PBEsol gives PbKGeO3F [P-6m2] a unit-cell volume (7 atoms) of 134.0 Å³ and a volume per atom of 19.15 Å³. optB88-vdW predicts that NbTiSi2 [Amm2] has a unit-cell volume of 122.7 Å³ and a number of atoms in the cell of 8. PET-OMAD-S (machine-learned potential) predicts that H-LaBO3 has a unit-cell volume (Z = 2) of 132.3 Å³. LDA gives InTlCuAgTe4 [I-4] a unit-cell volume of 501.8 Å³, a number of atoms in the cell of 16 and a volume per atom of 31.36 Å³.